[PET-OMat-S (machine-learned potential)] cubic BiTiO₃ (No. 221): unit-cell volume = 62.33 Å³, number of formula units Z = 1
[DFT-r2SCAN] LaY2H6F3 (R-3m): cell volume (hexagonal axes, Z = 3) = 542.8 Å³
[DFT-r2SCAN] rhombohedral Zn₅TeSe₄ (No. 160): cell volume (hexagonal axes) = 715.8 Å³, number of atoms in the cell = 30
[AM05] AlB2-type TiB2 (P6/mmm): unit-cell volume (3 atoms) = 25.28 Å³
[PBE+U] trigonal MgCo₄O₅ (No. 156): conventional cell volume = 244.6 Å³, number of formula units Z = 2
[r²SCAN+rVV10] vacancy-ordered double perovskite Rb2SnBr6 (Fm-3m): unit cell volume = 1187 Å³, number of atoms in the cell = 36, volume per atom = 32.97 Å³
[AM05] MoNbN2 (P-6m2): cell volume = 40.74 Å³, number of atoms in the cell = 4, volume per atom = 10.18 Å³
[PET-MAD-S 1.6 (machine-learned potential)] rock-salt SnTe (Fm-3m): cell volume = 260.5 Å³, number of atoms in the cell = 8
[DFT-PBEsol] CuGe2As3 (Cc): volume of the unit cell = 523.9 Å³, number of atoms in the cell = 24
[DFT-PBEsol] rhombohedral In₆GaP₂Sb₅ (No. 160): unit cell volume (hexagonal axes, Z = 3) = 1307 Å³
[PET-MAD-S 1.6 (machine-learned potential)] tetragonal Cu₂InGaSe₄ (No. 82): volume of the conventional unit cell = 371.4 Å³, number of formula units Z = 2, volume per atom = 23.22 Å³
[rVV10] triclinic C₁₆H₁₁ClO (No. 1): unit cell volume = 287.2 Å³, number of atoms in the cell = 29
[DFT-r2SCAN] CsCu4S3 (P4/mmm): cell volume V = 151.0 Å³, number of atoms in the cell = 8, volume per atom = 18.88 Å³
[DFT-r2SCAN] rocksalt YSb: volume of the unit cell (8 atoms) = 239.7 Å³
[DFT-r2SCAN] orthorhombic HfNbCu₂ (No. 49): cell volume = 501.4 Å³, number of atoms in the cell = 32, volume per atom = 15.67 Å³
[DFT (LDA)] cubic Ir₂Si (No. 225): unit-cell volume = 174.2 Å³, number of formula units Z = 4
[DFT-PBEsol] Sn3Si3N8 (R3): volume of the unit cell (hexagonal axes) = 511.5 Å³, number of formula units Z = 3
[DFT-r2SCAN] hexagonal Os₇Si (No. 187): unit cell volume (Z = 1) = 111.0 Å³
[DFT-r2SCAN] cubic Ti₃Sn (No. 221): unit cell volume (Z = 1) = 71.83 Å³, volume per atom = 17.96 Å³
[GFN1-xTB (tight binding)] Ag3ClBr2 (P-3m1): cell volume (Z = 1) = 143.7 Å³
[DFT (LDA)] rutile GeO₂: unit cell volume = 54.46 Å³, number of atoms in the cell = 6
[DFT-r2SCAN] hexagonal Ca₂ZnGa₃ (No. 191): volume of the unit cell (Z = 2) = 257.4 Å³
[DFT-r2SCAN] tetragonal AgCuAl₄ (No. 123): conventional cell volume (Z = 1) = 104.8 Å³
[AM05] Sc2Y2GaN5 (R-3m): unit cell volume (hexagonal axes) = 361.4 Å³, number of atoms in the cell = 30
[DFT-HSE06] triclinic Na₂AlGaSSe₃ (No. 1): cell volume = 204.8 Å³, number of formula units Z = 1
[DFT-HSE06] tetragonal SrCu₃O₄ (No. 123) (remark: doubtful): volume of the conventional unit cell = 108.2 Å³, number of formula units Z = 1
[DFT-PBEsol] trigonal HfNb₂Si₂C₅ (No. 156): unit-cell volume = 128.0 Å³, number of atoms in the cell = 10, volume per atom = 12.80 Å³
[DFT-PBEsol] orthorhombic TaNb₅N₆ (No. 25): cell volume = 127.3 Å³, number of formula units Z = 1
[rev-vdW-DF2] W2SSe3 (P3m1): unit cell volume = 119.5 Å³, number of formula units Z = 1, volume per atom = 19.91 Å³
[DFT-r2SCAN] Ba4SrAu (P21/m): conventional cell volume (Z = 2) = 650.8 Å³
[DFT-PBEsol] orthorhombic TaNb₃Ru₆ (No. 38): unit cell volume = 306.5 Å³, number of formula units Z = 2
[PET-OMAD-S (machine-learned potential)] white tin (Sn): unit-cell volume (4 atoms) = 107.1 Å³